First-principles data

r2SCAN run on Ta2Nb3Mo3 [Immm] finished: (ρλ)_max (worst transport axis) = 10.5 ×10⁻¹⁶ Ω m²
r2SCAN run on ScAl2Ge [P4/mmm] finished: (ρλ)_max (worst transport axis) = 12.3 ×10⁻¹⁶ Ω m²
r²SCAN+rVV10 run on La6SbAs3P2 [C2/m, No. 12] finished: (ρλ)_max (worst transport axis) = 628 ×10⁻¹⁶ Ω m²
r²SCAN+U run on Ag2Cu2AsO6 [C2/m] finished: (ρλ)_max (worst transport axis) = 234 ×10⁻¹⁶ Ω m²
r2SCAN run on PdPt2Ge4 [C2/m] finished: (ρλ)_max (worst transport axis) = 28.2 ×10⁻¹⁶ Ω m²
r2SCAN run on La4RhGe [C2/c, No. 15] finished: (ρλ)_max (worst transport axis) = 44.6 ×10⁻¹⁶ Ω m²
r2SCAN run on Mg6PtAu2 [P-62m, No. 189] finished: (ρλ)_max (worst transport axis) = 14.1 ×10⁻¹⁶ Ω m²
r2SCAN run on Ca2PtAu [Amm2, No. 38] finished: (ρλ)_max (worst transport axis) = 29.9 ×10⁻¹⁶ Ω m²
r2SCAN run on K2PtNpO6 [I4/mmm] finished: (ρλ)_max (worst transport axis) = 481 ×10⁻¹⁶ Ω m², spin polarisation of the current = -98 %
r2SCAN run on PdPtCu14 [Amm2, No. 38] finished: (ρλ)_max (worst transport axis) = 11.7 ×10⁻¹⁶ Ω m²
r2SCAN run on ScRh4In3 [I4/mmm, No. 139] finished: (ρλ)_max (worst transport axis) = 31.7 ×10⁻¹⁶ Ω m²
r2SCAN run on YFe4B [P6/mmm] finished: (ρλ)_max (worst transport axis) = 24.6 ×10⁻¹⁶ Ω m², spin polarisation of the current = 54 %
r2SCAN run on Y4GeSe3 [Cmmm, No. 65] finished: (ρλ)_max (worst transport axis) = 19.7 ×10⁻¹⁶ Ω m²
r2SCAN run on ReRh2Pt2 [I4/mmm, No. 139] finished: (ρλ)_max (worst transport axis) = 15.7 ×10⁻¹⁶ Ω m²
r2SCAN run on YCo2SnC [Cmcm, No. 63] finished: (ρλ)_max (worst transport axis) = 27.0 ×10⁻¹⁶ Ω m²
r2SCAN run on Hf2CuIn [I4/mmm, No. 139] finished: (ρλ)_max (worst transport axis) = 28.8 ×10⁻¹⁶ Ω m²